Computed values

| Crystal | Theory | Remark | Result |
|---|---|---|---|
| amorphous Si55Sr24Na21 oxide | r2SCAN with HSE06's shift | a learned potential made the glass | calculated Tauc gap 5.834 eV; refractive index at 633 nm 1.562 |
| amorphous In65Sn15Zn14Si6 oxide | r2SCAN with HSE06's shift | a learned potential made the glass | calculated Tauc gap 2.223 eV; refractive index at 633 nm 2.069 |
| amorphous Sb29Ge10Se61 | r2SCAN with HSE06's shift | a learned potential made the glass; this method failed a lab check: Tauc gap, between like materials | calculated Tauc gap 1.552 eV |
| SnZnWOx glass (Sn:Zn:W = 58:27:15) | r2SCAN with HSE06's shift | a learned potential made the glass | calculated Tauc gap 3.067 eV; refractive index at 633 nm 2.068 |
| amorphous Ti70Te30 oxide | r2SCAN with HSE06's shift | a learned potential made the glass | calculated Tauc gap 3.646 eV; refractive index at 633 nm 2.337 |
| LaAlHfZrOx glass (La:Al:Hf:Zr = 64:24:6:6) | r2SCAN with HSE06's shift | a learned potential made the glass | calculated Tauc gap 5.28 eV; refractive index at 633 nm 2.008 |
| Ge–Te–Se glass (50 at.% Ge, 19 at.% Te and 31 at.% Se) | r2SCAN with HSE06's shift | a learned potential made the glass; this method failed a lab check: Tauc gap, between like materials | calculated Tauc gap 0.619 eV |
| HfTaSiOx glass (Hf:Ta:Si = 47:33:20) | r2SCAN with HSE06's shift | a learned potential made the glass | calculated Tauc gap 4.995 eV; refractive index at 633 nm 1.953 |
| Si-Al-O-N glass (cation ratio Si:Al = 92:8, N/(N+O) = 0.9) | r2SCAN with HSE06's shift | a learned potential made the glass | calculated Tauc gap 4.693 eV; refractive index at 633 nm 2.007 |
| amorphous Ta84Al10Nb6 oxide | r2SCAN with HSE06's shift | a learned potential made the glass | calculated Tauc gap 4.627 eV; refractive index at 633 nm 2.085 |
| titanium zirconium hafnium oxide glass (Zr/(Ti+Zr+Hf) = 0.37, Hf/(Ti+Zr+Hf) = 0.26) | r2SCAN with HSE06's shift | a learned potential made the glass | calculated Tauc gap 4.277 eV; refractive index at 633 nm 2.252 |
| HfNbZrOx glass (Hf:Nb:Zr = 48:31:21) | r2SCAN with HSE06's shift | a learned potential made the glass | calculated Tauc gap 4.442 eV; refractive index at 633 nm 2.143 |
| amorphous Si87Al13 oxynitride with 6% N | r2SCAN with HSE06's shift | a learned potential made the glass | calculated Tauc gap 6.65 eV; refractive index at 633 nm 1.538 |
| BLaSiTiOx glass (B:La:Si:Ti = 62:24:7:7) | r2SCAN with HSE06's shift | a learned potential made the glass | calculated Tauc gap 4.584 eV; refractive index at 633 nm 1.742 |
| amorphous As39Ge30Se31 | r2SCAN with HSE06's shift | a learned potential made the glass; this method failed a lab check: Tauc gap, between like materials | calculated Tauc gap 0.864 eV |
| SiS glass (atomic ratio Si:S = 20:80) | r2SCAN with HSE06's shift | a learned potential made the glass; this method failed a lab check: Tauc gap, between like materials | calculated Tauc gap 2.638 eV |
| HfAlNbPbOx glass (Hf:Al:Nb:Pb = 41:31:18:10) | r2SCAN with HSE06's shift | a learned potential made the glass | calculated Tauc gap 4.336 eV; refractive index at 633 nm 2.057 |
| amorphous Ge41Sb27S25Te7 | r2SCAN with HSE06's shift | a learned potential made the glass; this method failed a lab check: Tauc gap, between like materials | calculated Tauc gap 0.325 eV |
| Ge–As–Te–Se glass (22 at.% Ge, 20 at.% As, 29 at.% Te and 29 at.% Se) | r2SCAN with HSE06's shift | a learned potential made the glass; this method failed a lab check: Tauc gap, between like materials | calculated Tauc gap 0.908 eV |
| Al-Si-O-N glass (cation ratio Al:Si = 53:47, N/(N+O) = 0.26) | r2SCAN with HSE06's shift | a learned potential made the glass | calculated Tauc gap 5.50 eV; refractive index at 633 nm 1.717 |
| LaTaOx glass (La:Ta = 54:46) | r2SCAN with HSE06's shift | a learned potential made the glass | calculated Tauc gap 5.074 eV; refractive index at 633 nm 2.072 |
| AlHfOx glass (Al:Hf = 51:49) | r2SCAN with HSE06's shift | a learned potential made the glass | calculated Tauc gap 5.639 eV; refractive index at 633 nm 1.910 |
| SiLiAlBOx glass (Si:Li:Al:B = 46:25:21:8) | r2SCAN with HSE06's shift | a learned potential made the glass | calculated Tauc gap 6.834 eV; refractive index at 633 nm 1.516 |
| Ge–Sb–Te–Se glass (29 at.% Ge, 31 at.% Sb, 27 at.% Te and 13 at.% Se) | r2SCAN with HSE06's shift | a learned potential made the glass; this method failed a lab check: Tauc gap, between like materials | calculated Tauc gap 0.426 eV |